DFT results

r2SCAN run on a-ZrO₂, B interstitial (Bᵢ), site-averaged, EF at the VBM, referenced to α-rhombohedral B (remark: the same calculation in HSE06 failed its lab check; a learned potential made the glass) finished: formation energy (charge +3) = -8.29 eV, formation energy (charge +2) = -4.89 eV, formation energy (charge +1) = -1.48 eV
r2SCAN run on a-HfO₂, Cl interstitial (Clᵢ), averaged over sites, EF = E_VBM, relative to Cl₂ molecules (remark: the same calculation in HSE06 failed its lab check; a learned potential made the glass) finished: formation energy (charge +1) = 0.64 eV, formation energy (charge 0) = 1.75 eV, formation energy (charge -1) = 2.25 eV
r2SCAN run on a-Al₂O₃, Br interstitial (Brᵢ), site-averaged, EF at the VBM, relative to solid Br₂ (remark: the same calculation in HSE06 failed its lab check; a learned potential made the glass) finished: formation energy (charge +1) = 2.10 eV, formation energy (charge 0) = 3.32 eV, formation energy (charge -1) = 4.03 eV
r2SCAN run on a-GeO₂, H replacing O (HO), site-averaged, EF at the VBM, chemical potentials referenced to molecular H₂ and O₂ (remark: the same calculation in HSE06 failed its lab check; a learned potential made the glass) finished: formation energy (charge +1) = 1.09 eV, formation energy (charge 0) = 3.91 eV, formation energy (charge -1) = 6.88 eV
r2SCAN run on amorphous WO3, P on W's site, mean over sites, Fermi level at the valence band's top, against black P and bcc W (remark: the same calculation in HSE06 failed its lab check; a learned potential made the glass) finished: formation energy (charge 0) = 2.15 eV, formation energy (charge -1) = 2.63 eV, formation energy (charge -2) = 5.30 eV
r2SCAN run on amorphous MgAl2O4, interstitial Ag, mean over sites, Fermi level at the valence band's top, against fcc Ag (remark: the same calculation in HSE06 failed its lab check; a learned potential made the glass) finished: formation energy (charge +2) = 0.26 eV, formation energy (charge +1) = -0.03 eV, formation energy (charge 0) = 3.27 eV, formation energy (charge -1) = 6.39 eV
r2SCAN run on a-La₂Si₂O₇, Pt interstitial (Ptᵢ), EF = E_VBM, μ_Pt = E(fcc Pt) per atom, average over sites (remark: the same calculation in HSE06 failed its lab check; a learned potential made the glass) finished: formation energy (charge +3) = -1.51 eV, formation energy (charge +2) = -1.31 eV, formation energy (charge +1) = 0.95 eV, formation energy (charge 0) = 2.50 eV, formation energy (charge -1) = 6.43 eV
RPA+ on HSE06's orbitals run on β-gallia, neutral vacant O site (VO) (on the site with bonds of Ga 1.84, Ga 1.84, Ga 1.94 Å), q = 0 (remark: this method missed its lab check) finished: formation energy (against half a free O2 molecule) = 4.60 eV
r2SCAN run on a-TiO₂, H replacing O (HO), site-averaged, EF at the VBM, chemical potentials referenced to molecular H₂ and O₂ (remark: the same calculation in HSE06 failed its lab check; a learned potential made the glass) finished: formation energy (charge +1) = 1.46 eV, formation energy (charge 0) = 4.30 eV, formation energy (charge -1) = 7.24 eV